DFT results

| compound | symmetry | theory | result |
|---|---|---|---|
| orthorhombic AuCu₈ | Immm, no. 71 | EAM (force field) | volume of the conventional unit cell (Z = 2) 224.7 Å³ |
| trigonal N₆Sc₅Y | P3̄m1, no. 164 | DFT (PBEsol) | volume of the conventional unit cell (Z = 1) 139.8 Å³; volume per atom 11.65 Å³ |
| Hf2Nb3TiC6 | C2/m | DFT (r2SCAN) | volume of the conventional unit cell 275.2 Å³; number of atoms in the cell 24 |
| 1T-PtSSe | - | DFT-LDA | volume of the conventional unit cell (Z = 1) 53.32 Å³; volume per atom 17.77 Å³ |
| monoclinic B₄MgO₁₀Tl₂ | P2₁/c, no. 14 | DFT (r2SCAN) | volume of the conventional unit cell (Z = 2) 309.1 Å³; volume per atom 9.090 Å³ |
| tetragonal AuBa₂NRh | P4/mmm, no. 123 | DFT (PBEsol) | volume of the conventional unit cell (Z = 1) 119.8 Å³; volume per atom 23.97 Å³ |
| monoclinic C₆H₁₄ClNO₅ | P2₁, no. 4 | r²SCAN+rVV10 | volume of the conventional unit cell 448.7 Å³; number of formula units Z 2 |
| rhombohedral C₂GeSi | R3m, no. 160 | rev-vdW-DF2 | volume of the conventional unit cell (hexagonal axes) 289.5 Å³; number of atoms in the cell 24; volume per atom 12.06 Å³ |
| 8H-CSi | - | PET-MAD-S 1.6 (machine-learned potential) | volume of the conventional unit cell 165.6 Å³; number of atoms in the cell 16 |
| triclinic As₃Ba₄BiO₁₀ | P1, no. 1 | SevenNet-0+D3(BJ) (machine-learned potential) | volume of the conventional unit cell (18 atoms) 322.9 Å³ |
| LaOs2 | P63/mmc | DFT (PBE) | volume of the conventional unit cell (12 atoms) 232.6 Å³ |
| γ-CuI | F4̄3m, no. 216 | PBE+D3(BJ) | volume of the conventional unit cell 212.4 Å³; number of atoms in the cell 8 |
| tetragonal AlCo₂SbTa₂ | I4̄2d, no. 122 | DFT (r2SCAN) | volume of the conventional unit cell 393.7 Å³; number of atoms in the cell 24 |
| monoclinic Cu₂GeHgSSe₃ | Cm, no. 8 | DFT (PBEsol) | volume of the conventional unit cell 350.1 Å³; number of atoms in the cell 16 |
| orthorhombic Ge₅Si₃ | Amm2, no. 38 | DFT (PBEsol) | volume of the conventional unit cell 346.4 Å³; number of formula units Z 2 |
| rhombohedral Al₂LaLuO₆ | R32, no. 155 | SCAN | volume of the conventional unit cell (hexagonal axes) 311.3 Å³; number of atoms in the cell 30 |